Sr₅YO₆ (C2/m, monoclinic)
functional: r2SCAN
unit cell volume: 394.1 Å³
number of atoms in the cell: 24
volume per atom: 16.42 Å³

Ga₅PAs₄ (I4̄m2, tetragonal)
functional: GFN1-xTB (tight binding)
unit cell volume: 473.9 Å³
number of formula units Z: 2
volume per atom: 23.70 Å³

Na₂ZnSiSe₄ (I4̄2m, tetragonal)
functional: r²SCAN+rVV10
unit cell volume (Z = 2): 354.7 Å³

KScMo₂O₈ (P3̄m1, trigonal)
functional: r2SCAN
unit cell volume: 208.3 Å³
number of atoms in the cell: 12

In3Ga5Te2Se2S4 (P3m1)
functional: PBE+D3(BJ)
unit cell volume: 413.9 Å³
number of atoms in the cell: 16

ordered Mg₀.₅Cd₀.₅S (P3m1, trigonal)
functional: rSCAN
unit cell volume (4 atoms): 95.74 Å³

Rb3Li2I5 (Immm)
functional: HISS
unit cell volume: 770.5 Å³
number of formula units Z: 2

NiAg₂ (Fmmm, orthorhombic)
functional: MACE-MPA-0 (machine-learned potential)
unit cell volume: 187.5 Å³
number of atoms in the cell: 12

MoPdNi2Ge2 (P4mm)
functional: SevenNet-l3i5 (machine-learned potential)
unit cell volume (6 atoms): 82.73 Å³

YCoHfN₃ (Pnma, orthorhombic)
functional: r2SCAN
unit cell volume: 296.4 Å³
number of atoms in the cell: 24

Ag₃ZrNbS₅ (P4mm, tetragonal)
functional: r²SCAN+rVV10
unit cell volume: 185.8 Å³
number of formula units Z: 1
volume per atom: 18.58 Å³

YCuGeH (P6̄m2, hexagonal)
functional: r2SCAN
unit cell volume (Z = 1): 57.36 Å³

GeSb₂SeTe₃ (R3m, rhombohedral)
functional: rev-vdW-DF2
unit cell volume (hexagonal axes): 627.9 Å³
number of atoms in the cell: 21
volume per atom: 29.90 Å³

RaSnO₃ (Pm3̄m, cubic)
functional: HSE06
unit cell volume (Z = 1): 72.35 Å³

Y₂GaSi₂ (C2/m, monoclinic)
functional: PBEsol
unit cell volume: 198.4 Å³
number of atoms in the cell: 10

Mg₉In₂O₁₂ (C2/m, monoclinic)
functional: r2SCAN
unit cell volume: 1416 Å³
number of atoms in the cell: 138
volume per atom: 10.26 Å³

In₂PAs (I4̄2d, tetragonal)
functional: MACE-MPA-0 (machine-learned potential)
unit cell volume: 448.3 Å³
number of formula units Z: 4

HfSnO₄ (R3̄m, rhombohedral)
functional: PBE
unit cell volume (hexagonal axes): 200.5 Å³
number of atoms in the cell: 18

rutile MoO₂
functional: MACE-MPA-0 (machine-learned potential)
unit cell volume (6 atoms): 73.19 Å³

Ge₂Si₃ (P4₁2₁2, tetragonal)
functional: r²SCAN+rVV10
unit cell volume: 426.2 Å³
number of formula units Z: 4

TiTa2 (P-3m1)
functional: PET-OMat-S (machine-learned potential)
unit cell volume: 53.65 Å³
number of formula units Z: 1
volume per atom: 17.88 Å³

Zn₂Si (Fm3̄m, cubic)
functional: OFR2
unit cell volume (Z = 4): 196.4 Å³
volume per atom: 16.36 Å³

Hg₂SeO₂F₂ (P2/c, monoclinic)
functional: r²SCAN+rVV10
unit cell volume: 242.5 Å³
number of atoms in the cell: 14

KLiCu₂Te₂ (P3̄m1, trigonal)
functional: PET-OMAD-S (machine-learned potential)
unit cell volume: 135.1 Å³
number of atoms in the cell: 6